Computed values

r²SCAN run on (110) SrNb8O14 surface (Pbam), half a plane of Sr2O2 termination above Nb, from the bulk band edges finished: surface ionization energy = 3.94 eV
r2SCAN and r2SCAN+rVV10 run on BaLaCuSe3 (Cmcm) finished: electronic permittivity = 6.59, ionic permittivity = 7.36, refractive index = 2.57, birefringence = 0.176, reflectance below the gap = 0.193, electronic polarisability = 25.7 Å³ per formula unit
PBEsol run on Ta2Ni3Ir (R-3m), lattice parameters set to Ta2CoNi3 values finished: density of states within about 0.2 eV of the Fermi level = 1.039 states/eV per atom
r²SCAN run on La4MgGe2 (Cc) finished: field gradient Vzz (Mg) = 1.25 ×10²¹ V/m², field gradient's asymmetry (Mg) = 0.80, quadrupole coupling size (Mg) = 6.02 MHz, highest NQR line (Mg) = 1.64 MHz
r²SCAN run on YAgMo2O8 (C2/m) finished: mean Bader basin volume (Ag) = 18.8 Å³, mean Bader basin volume (Y) = 12.0 Å³, mean Bader basin volume (Mo) = 8.8 Å³, mean Bader basin volume (O) = 12.9 Å³
evGW0@r2SCAN run on ScGa2AlN4 (Amm2), +1.5% strain along [100], no Poisson relaxation finished: calculated band gap = 3.71 eV
r²SCAN run on Sr2Cu4InGa3 (P-4m2) finished: resistivity times mean free path along worst axis = 25.8 ×10⁻¹⁶ Ω m²
r2SCAN+SOC run on pyrite-type PdAs2, n-type conduction (remark: The undoped crystal's own electrons and holes change the coefficient by 10 μV/K or more up to 10²¹ per cm³ at 300 K, up to 10²¹ at 600 K and up to 10²¹ at 900 K, and the second set's often at heavier doping and lower temperature too. Those values, of which some even have their sign reversed, hang on the overlap, and on giving electrons and holes the same relaxation time. r2SCAN can close a real gap. HSE06 gives these bands no gap) finished: Seebeck coefficient at 300 K (doping 1e+18 per cm³) = 12 μV/K, Seebeck coefficient at 300 K (doping 1e+19 per cm³) = 12 μV/K, Seebeck coefficient at 300 K (doping 1e+20 per cm³) = 9 μV/K, Seebeck coefficient at 300 K (doping 1e+21 per cm³) = -20 μV/K